{"formula": "tetragonal Hf4Os5Al", "sg": "P4/mmm", "xc": "r²SCAN", "unit cell volume [Å³]": 163.9, "number of atoms in the cell": 10}
{"formula": "tetragonal RhPd", "sg": "P4/mmm", "xc": "MACE-MPA-0 (machine-learned potential)", "unit cell volume (Z = 1) [Å³]": 29.49}
{"formula": "monoclinic KNa2Li2Bi4", "sg": "Cm", "xc": "r2SCAN+rVV10", "unit cell volume [Å³]": 536.2, "number of formula units Z": 2}
{"formula": "tetragonal ordered Mg0.8Zn0.2O", "sg": "I4/m", "xc": "PBEsol", "unit cell volume [Å³]": 188.5, "number of atoms in the cell": 20}
{"formula": "21R-carborundum", "sg": "R3m", "xc": "AM05", "unit cell volume (hexagonal axes) [Å³]": 438.5, "number of atoms in the cell": 42}
{"formula": "orthorhombic Rb2KP", "sg": "Cmcm", "xc": "HSE06", "unit cell volume [Å³]": 618.3, "number of atoms in the cell": 16}
{"formula": "wurtzite indium monophosphide", "xc": "LDA", "unit cell volume (4 atoms) [Å³]": 99.58}
{"formula": "Cu3Mg4ZrO12", "sg": "Im-3", "xc": "r²SCAN", "unit cell volume [Å³]": 397.6, "number of formula units Z": 2}
{"formula": "rhombohedral ScGaO3", "sg": "R3c", "xc": "PBE", "unit cell volume (hexagonal axes, 30 atoms) [Å³]": 332.6}
{"formula": "triclinic KHTe2O6F2", "sg": "P1", "xc": "r2SCAN+rVV10", "unit cell volume (12 atoms) [Å³]": 162.4}
{"formula": "BaSrTe2O6", "sg": "R-3", "xc": "r2SCAN+D4", "unit cell volume (hexagonal axes) [Å³]": 576.7, "number of formula units Z": 3}
{"formula": "orthorhombic Ti6Cu4In5Pb", "sg": "Amm2", "xc": "r²SCAN", "unit cell volume [Å³]": 556.9, "number of atoms in the cell": 32}
{"formula": "Ca3MgO4", "sg": "Cmmm", "xc": "r²SCAN", "unit cell volume [Å³]": 204.6, "number of atoms in the cell": 16}
{"formula": "orthorhombic Ba4AgGe3", "sg": "Pmm2", "xc": "r²SCAN", "unit cell volume [Å³]": 275.0, "number of formula units Z": 1}
{"formula": "orthorhombic Ga3AlNAs3", "sg": "Pmm2", "xc": "r²SCAN", "unit cell volume [Å³]": 153.1, "number of atoms in the cell": 8}
{"formula": "In4AlPAs4", "sg": "Imm2", "xc": "PET-OMat-S (machine-learned potential)", "unit cell volume [Å³]": 551.8, "number of atoms in the cell": 20}